First-principles data

crystal & symmetry & functional & result \\
\hline
Mo3Al8 & C2/m & DFT-r2SCAN & ratio of bulk to shear moduli (K/G) 1.32; longitudinal speed of sound 7.78 km s⁻¹; transverse sound velocity 4.77 km s⁻¹; average sound speed v$_{avg}$ 5.27 km s⁻¹; characteristic Debye temperature Θ 637 K; amorphous limit of the lattice thermal conductivity 1.6 W/(m K) \\
Y$_3$Mg$_9$Pd$_2$ & Immm & DFT-r2SCAN & real part of the dielectric function at 633 nm -9.8; absorptive part ε$_2$ of the complex permittivity for 633 nm light 11 \\
Ba2AcPuO6 & P21/c & DFT-r2SCAN & size of the spin moment per plutonium atom with spin-orbit interaction included 2.58 μ_B \\
NaAlGe & P4/nmm & r2SCAN+D3 & heat of formation -0.27 eV atom⁻¹ \\
RaPb$_5$S$_6$ & C2/m & r2SCAN shifted to the HSE06 gap with spin–orbit coupling & RI at 589 nm (vibration direction 48° from a) 4.12; refractive index at 589 nm at 28° to the c axis 4.27; refractive index along the b axis at 589 nm 4.33 \\
MgY$_2$Ag & P4mm & DFT-r2SCAN & density 5.014 g cm⁻³; average nearest-neighbor distance 3.097 Å; a-axis length 3.702 Å; lattice parameter c 7.492 Å; minimum nearest-neighbour distance for Ag 2.972 Å \\
BaTm$_2$ZnO$_5$ & Pnma & DFT-r2SCAN & splitting of the top two valence bands 0.00 eV \\
LaYBi$_2$ & R$\bar{3}$m & r2SCAN+rVV10 & Bader partial charge averaged over La sites 1.55 e; Bader partial charge averaged over Y sites 1.71 e; Bader partial charge averaged over Bi sites -1.63 e \\